Simulation summary

formula & functional & remark & result \\
\hline
amorphous GeAsSe (atomic ratio Ge:As:Se = 26:34:40) & r²SCAN with HSE06's shift & a learned potential made the glass; this method failed a lab check: Tauc gap, between like materials & computed E_g (Tauc) 1.229 eV \\
amorphous Si–Li–Y–O (25.9 at.% Si, 8 at.% Li, 4.2 at.% Y and 62 at.% O) & r²SCAN with HSE06's shift & a learned potential made the glass & computed E_g (Tauc) 6.783 eV; index of refraction (n) for 633 nm light 1.566 \\
amorphous Si–Hf–Nb–Ga–O (17.9 at.% Si, 8.3 at.% Hf, 4.3 at.% Nb, 2.6 at.% Ga and 66.9 at.% O) & r²SCAN with HSE06's shift & a learned potential made the glass & computed E_g (Tauc) 4.615 eV; index of refraction (n) for 633 nm light 1.744 \\
amorphous Hf–La–O–N (22.5 at.% Hf, 16.9 at.% La, 41.2 at.% O and 19.4 at.% N) & r²SCAN with HSE06's shift & a learned potential made the glass & computed E_g (Tauc) 3.484 eV; index of refraction (n) for 633 nm light 2.309 \\
amorphous Si–Zr–O–N (37.4 at.% Si, 2.8 at.% Zr, 18.5 at.% O and 41.3 at.% N) & r²SCAN with HSE06's shift & a learned potential made the glass & computed E_g (Tauc) 3.90 eV; index of refraction (n) for 633 nm light 1.937 \\
amorphous B–Si–O (20.2 at.% B, 16.5 at.% Si and 63.3 at.% O) & r²SCAN with HSE06's shift & a learned potential made the glass & computed E_g (Tauc) 8.208 eV; index of refraction (n) for 633 nm light 1.464 \\
amorphous Hf–Zr–Si–O (18.7 at.% Hf, 9.3 at.% Zr, 5.3 at.% Si and 66.7 at.% O) & r²SCAN with HSE06's shift & a learned potential made the glass & computed E_g (Tauc) 5.38 eV; index of refraction (n) for 633 nm light 2.032 \\
amorphous Ge15As9Se69S7 & r²SCAN with HSE06's shift & a learned potential made the glass; this method failed a lab check: Tauc gap, between like materials & computed E_g (Tauc) 1.788 eV \\
amorphous Al–Li–O (31.5 at.% Al, 14.2 at.% Li and 54.3 at.% O) & r²SCAN with HSE06's shift & a learned potential made the glass & computed E_g (Tauc) 5.535 eV; index of refraction (n) for 633 nm light 1.635 \\
amorphous Ti–Nb–La–O (22.9 at.% Ti, 7.8 at.% Nb, 1.6 at.% La and 67.7 at.% O) & r²SCAN with HSE06's shift & a learned potential made the glass & computed E_g (Tauc) 4.071 eV; index of refraction (n) for 633 nm light 2.362 \\
amorphous Si55Ca36Mg9 oxide & r²SCAN with HSE06's shift & a learned potential made the glass & computed E_g (Tauc) 6.266 eV; index of refraction (n) for 633 nm light 1.615 \\
amorphous Sb22Ge8S70 & r²SCAN with HSE06's shift & a learned potential made the glass; this method failed a lab check: Tauc gap, between like materials & computed E_g (Tauc) 2.029 eV \\
amorphous Sn–Zr–Al–In–O (16.5 at.% Sn, 8.4 at.% Zr, 6 at.% Al, 4.2 at.% In and 65 at.% O) & r²SCAN with HSE06's shift & a learned potential made the glass & computed E_g (Tauc) 3.402 eV; index of refraction (n) for 633 nm light 2.028 \\
amorphous Hf–Al–Nb–Pb–O (14.5 at.% Hf, 10.9 at.% Al, 6.3 at.% Nb, 3.5 at.% Pb and 64.7 at.% O) & r²SCAN with HSE06's shift & a learned potential made the glass & computed E_g (Tauc) 4.336 eV; index of refraction (n) for 633 nm light 2.057 \\